First-principles data

compound & space group & system & method & remark & result \\
\hline
SnCu$_4$In & F$\bar{4}$3m & - & r2SCAN meta-GGA & - & density of states within about 0.2 eV of the Fermi energy 0.230 states/eV per atom \\
BiRh$_4$La$_2$As$_3$ & P$\bar{4}$m2 & - & r2SCAN meta-GGA & - & ε$_2$^inter(3 eV) 13; ε$_2$^inter(5 eV) 9.1 \\
KLiN$_2$H$_4$ & Pnma & - & r2SCAN+rVV10 & - & B$_0$ 27 GPa \\
Mg3SeO6 & R-3 & - & r2SCAN meta-GGA & - & rms thermal displacement of Mg atoms parallel to c at 298 K 0.071 Å; √⟨u_⊥c²⟩ of Mg at 298 K 0.069 Å; rms thermal displacement of Se atoms parallel to c at 298 K 0.052 Å; √⟨u_⊥c²⟩ of Se at 298 K 0.050 Å; rms thermal displacement of O atoms parallel to c at 298 K 0.070 Å; √⟨u_⊥c²⟩ of O at 298 K 0.069 Å \\
CuSi2P3 & Imm2 & - & PET-OMAD-S (machine-learned potential) & - & V/N 17.7 Å³ per atom \\
TiNbP$_3$O$_{12}$ & R3c & conduction-band electrons & r2SCAN+SOC & The electrons are so heavy that they may hop rather than move in bands, which the calculation assumes & 600 K Seebeck coefficient when doped to 1e+18 carriers per cubic centimeter -810 uV/K; 600 K Seebeck coefficient when doped to 1e+19 carriers per cubic centimeter -612 uV/K; 600 K Seebeck coefficient when doped to 1e+20 carriers per cubic centimeter -413 uV/K; 600 K Seebeck coefficient when doped to 1e+21 carriers per cubic centimeter -216 uV/K \\
V$_2$Ti$_3$Ba$_2$O$_9$ & Amm2 & - & r2SCAN+U & - & density ρ 5.68 g/cm3; D(E$_F$) 0.131 per eV per atom \\
TlCdSm & P6$_3$/mmc & - & r2SCAN meta-GGA & 4f moments left out & relative change in magnetic moment per unit volumetric strain, (dM/M)/(dV/V) -2.45; bulk modulus B 59.3 GPa \\